According to HSEsol, O6RuSr2Ti [Fm-3m] has a unit-cell volume of 463.1 Å³ and a number of atoms in the cell of 40.